Calculated properties

crystal & symmetry & system & functional & average electron effective mass [m_0] \\
\hline
CaMg5P4 & P-3m1 & - & MS1 & 0.43 \\
Cu2In2S2Se3Zn & Cm & - & r2SCAN+D3(BJ)-ATM & 0.08 \\
HLi2SbSr & Cmcm & - & r2SCAN meta-GGA & 0.60 \\
2H-copper aluminum dioxide & - & - & r2SCAN+D4 & 0.71 \\
I2OSe & P2_1/c & at 1 GPa & rev-vdW-DF2 & 0.77 \\
CrH12N4O4Pd & I4_1/amd & - & r2SCAN+rVV10 & 12.00 \\
LuO4Y & Cm & - & OFR2 & 5.02 \\
CrF8In2Sr & P-1 & - & r2SCAN+U & 0.70 \\
Ba7O21Ta4Ti2 & R-3m & - & r2SCAN meta-GGA & 2.60 \\